1. tetragonal Tl3MnCl5 [I4/mcm, tetragonal]: r2SCAN+U+rVV10 E_form -1.31 eV per atom
2. monoclinic Mg7Si8O22(O2) [C2/m, monoclinic]: r²SCAN mass density 2.86 g/cm³, energy above the convex hull of competing phases 50 meV per atom, atomization energy per atom 5.95 eV per atom
3. orthorhombic IrAl5 [Pmmm, orthorhombic], +2.4% equibiaxial strain in (010): HISS frequency of the lowest Γ-point optical mode (negative values denote imaginary frequencies) 110.9 cm^-1
4. trigonal B4N3As [P3m1, trigonal], +1.2% equibiaxial strain in (0001): SCAN density of electronic states g(E) within roughly 0.2 eV on either side of the Fermi level 0.124 states/eV per atom
5. cubic Dy2(CO3)3 [I2_13, cubic]: r²SCAN (remark: 4f levels left out) hull distance 0.0 meV per atom, mass density 4.46 g/cm³
6. orthorhombic Cs3KAu2O [Immm, orthorhombic]: r²SCAN 2p orbital population per O atom (occupied states) 5.4, centroid of the occupied O 2p PDOS (E_VBM = 0) -0.76 eV
7. orthorhombic K2MoOS3 [Pnma, orthorhombic]: r2SCAN+rVV10 shifted to the HSE06 gap computed offset of the absorption onset above the band gap 0.11 eV, direct absorption edge (α = 10 μm⁻¹) 2.94 eV, direct contribution to the absorption coefficient at 589 nm 0.00 per μm, η_max of an ideal 0.5 μm thick solar cell (direct transitions only) 11.1 %
8. rhombohedral Sr3SmRhO6 (11-20) surface [R-3c, rhombohedral]: r²SCAN (remark: 4f levels left out) VBM depth below vacuum 2.86 eV
9. SrLaPS [R3m]: r2SCAN+rVV10 shifted to the HSE06 gap ordinary refractive index at 589 nm 3.24, c-axis refractive index at 589 nm 3.29
10. wakefieldite (yttrium orthovanadate), O interstitial: r2SCAN with HSE06 band edges (2+/+) charge transition level above the VBM 0.04 eV, (2+/+) charge transition level below the CBM 4.45 eV, (+/0) charge transition level above the VBM 1.07 eV, (+/0) charge transition level below the CBM 3.42 eV, (0/2−) charge transition level above the VBM 3.28 eV, (0/2−) charge transition level below the CBM 1.21 eV
11. monoclinic C11H20AuClN2 [C2/c, monoclinic]: r2SCAN+rVV10 modulus of the chlorine nuclear quadrupole coupling e²Qq/h 29.7 MHz, position of the highest-frequency peak in the chlorine NQR spectrum 14.9 MHz
12. triclinic Li2Ag4P6O18·2H2O (1 0 0) surface [P-1, triclinic], terminated by AgO2 over H, from the bulk band edges: r²SCAN surface electron affinity χ 3.10 eV
13. SnSi5 [Cmc21]: PBEsol isotropic aggregate VS 3.495 km/s, Debye temperature (elastic) 404.2 K
14. trigonal Ga3Mo4TeSe10 [P321, trigonal], NSP calculation: r2SCAN+rVV10 computed energy gap 1.19 eV
15. rhombohedral NaLaSe2 [R-3m, rhombohedral]: r2SCAN+rVV10 hull distance 0.0 meV per atom, atomization energy per atom 4.70 eV per atom, mass density 4.74 g/cm³
16. RaZnAsF [P4/nmm]: r²SCAN hull distance 0.0 meV per atom, atomization energy per atom 3.71 eV per atom, mass density 7.03 g/cm³, formation energy per atom including spin-orbit coupling -2.039 eV per atom